crystal	space group	theory	remark	total magnetization per formula unit [μ_B]
Al2ScLuO6	Pmc2_1	r²SCAN	-	0.00
MnCo6O8	R-3m	r²SCAN	another spin order may be lower	3.0
antiperovskite Mg3AsN	Pm-3m	r²SCANh	-	0.00
AlF3	I-42d	r²SCAN	-	0.00
Ti2MgO4	P-4m2	PBE	-	0.54
Ga2CuI7	P1	r²SCAN+rVV10	-	0.00
FeRb3O3	C2/m	r²SCAN	-	0.00
Ni7Tc	Fm-3m	OFR2	-	3.8